| Crystal | Symmetry | System | Method | Energy relative to the unstrained cell [meV/atom] | Mean in-plane stress, positive in tension [GPa] |
|---|---|---|---|---|---|
| SrBi$_2$O$_6$ | P$\bar{3}$1m | under biaxial strain of +1.5% in the (10$\bar{1}$0) plane | DFT (r2SCAN) | 2.721 | 1.793 |